{"compound": "monoclinic IrLa2MgO6", "space_group": "P21/c", "system": "(0 1 0) slab, top layer a half-occupied layer of O, then a half-occupied layer of O, La, O, MgIr, O, La and 2 O, from the bulk band edges", "method": "DFT-HSE06", "surface ionization potential (IP) [eV]": 5.1}
{"compound": "Mg2B24C", "space_group": "P-4n2", "system": "(001) surface, ending in half a plane of B over 10 B and, on the other side, ending in half a plane of B over Mg", "method": "DFT-r2SCAN", "mean E_surf [J m⁻²]": 3.19, "position of filled surface states above the valence band edge [eV]": 0.98, "energy separation of unfilled surface states below the conduction-band bottom [eV]": 1.51, "directionally averaged mean tensile surface stress f [N/m]": 1.6}
{"compound": "ScPtGa", "space_group": "Pnma", "method": "DFT-r2SCAN", "ε″ (interband, 0.5 eV)": 62, "ε″ (interband, 0.75 eV)": 44, "ε″ (interband, 1 eV)": 27, "ε″ (interband, 1.25 eV)": 17, "ε″ (interband, 1.5 eV)": 14, "ε″ (interband, 2 eV)": 13}
{"compound": "tetragonal BiPd6Pt", "space_group": "P4/mmm", "method": "DFT-r2SCAN", "bare plasma frequency ω_pl [eV]": 3.87, "rms electron group velocity at E_F [×10⁵ m/s]": 3.03, "ρλ [×10⁻¹⁶ Ω m²]": 11.9, "smallest principal plasma frequency [eV]": 3.83, "maximum plasma frequency [eV]": 3.95, "best-axis ρλ [×10⁻¹⁶ Ω m²]": 10.9}